Calculated properties

PbLuF5 (C2/c, no. 15) by r2SCAN shifted to the HSE06 gap + SOC => index of refraction at 589 nm along a principal axis tilted 41° from a 1.75, b-axis refractive index at 589 nm 1.76, refractive index at 44° from [001] at a wavelength of 589 nm 1.77
SrLaFeRuO6 (Pc, no. 7), (010) facet by r2SCAN => E_surf 1.42 J m-2